Computed values

In5GaSbAs5 in Cm by SevenNet-l3i5+D3(BJ) (machine-learned potential) -> unit cell volume (Z = 2) 685.1 Å³
Mg4NbPN6 in Cm by optPBE-vdW -> unit cell volume (Z = 2) 295.2 Å³
MgZnO2 in R3m by DFT-PBEsol -> unit cell volume (hexagonal axes) 284.3 Å³, number of formula units Z 6
NbWSe2Te2 in P3m1 by DFT (LDA) -> unit cell volume (6 atoms) 134.1 Å³
Hf2ZrSe4Te2 in P3m1 by rVV10 -> unit cell volume (9 atoms) 249.3 Å³
Tl3InP2Sb2 in C2 by PET-OMAD-S (machine-learned potential) -> unit cell volume (16 atoms) 498.2 Å³
CaWO4 in I41/a by MS2 -> unit cell volume (24 atoms) 311.8 Å³
Ba4YLu3O10 in C2 by MACE-MPA-0 (machine-learned potential) -> unit cell volume 664.6 Å³, number of atoms in the cell 36
SnSiO4 in R-3m by SevenNet-0 (machine-learned potential) -> unit cell volume (hexagonal axes) 822.6 Å³, number of formula units Z 6
K12BaY13SbS25 in P1 by DFT-r2SCAN -> unit cell volume (52 atoms) 1367 Å³, volume per atom 26.29 Å³
CaLaCuTe3 in P21/m by MACE-MPA-0 (machine-learned potential) -> unit cell volume 383.9 Å³, number of formula units Z 2
Ti3NbAs5 in C2/m by r2SCAN+rVV10 -> unit cell volume (36 atoms) 650.2 Å³
K2Pb7 in P-3m1 by DFT (LDA) -> unit cell volume (9 atoms) 296.8 Å³
La3RhIr2Sn3 in P-62m by DFT-r2SCAN -> unit cell volume 207.4 Å³, number of formula units Z 1
ordered Hf0.25Zr0.75O2 in Amm2 by DFT-PBE -> unit cell volume 275.8 Å³, number of atoms in the cell 24
NaGeN in P6_3mc by DFT-PBE -> unit cell volume (Z = 2) 87.84 Å³